First-principles data

Compound & Symmetry & System & Theory & Remark & Substitution energy [eV] \\
\hline
Mg3Zn3S4Te2 & P3m1 & Br substituting for S (site 2 of 4), 1 in 12 & DFT-HSE06 & doubtful: it includes the strain energy of another functional's geometry & 1.35 \\